Compound & Space group & Method & Result \\
\hline
C$_{10}$H$_{14}$N$_4$O$_2$ & Cc & r2SCAN+rVV10 & unit cell volume (120 atoms) 997.2 Å³; volume per atom 8.310 Å³ \\
TaIr$_3$Al$_2$ & P4/mmm & HSE06 & unit-cell volume 84.43 Å³; number of formula units Z 1 \\
MnRu$_2$Sb & P4/mmm & PBEsol & volume of the conventional unit cell 58.84 Å³; number of atoms in the cell 4 \\
Cu4SnSb & F-43m & r2SCAN & unit cell volume (24 atoms) 374.6 Å³ \\
CuVI$_3$ & R$\bar{3}$c & PBE & volume of the unit cell (hexagonal axes) 899.4 Å³; number of formula units Z 6 \\
V$_4$W$_4$Mo$_3$ & C2/m & r2SCAN & conventional cell volume (22 atoms) 326.7 Å³; volume per atom 14.85 Å³ \\
Ge$_5$Si$_9$ & C2 & GFN1-xTB (tight binding) & cell volume (28 atoms) 638.2 Å³ \\
NaNd$_5$Se$_8$ & I$\bar{4}$ & r2SCAN+rVV10 & volume of the conventional unit cell 707.0 Å³; number of formula units Z 2 \\
La$_4$Pd$_5$In & P4/mmm & r2SCAN & cell volume (Z = 1) 232.7 Å³ \\
In$_3$GaP$_3$As & Amm2 & PBEsol & unit cell volume (16 atoms) 394.8 Å³ \\
ScAuGe & P6$_3$mc & PET-OMAD-S (machine-learned potential) & cell volume V (Z = 2) 108.9 Å³ \\
Ga$_5$P$_2$AsSb$_2$ & Imm2 & MACE-MPA-0 (machine-learned potential) & unit cell volume 494.4 Å³; number of atoms in the cell 20; volume per atom 24.72 Å³ \\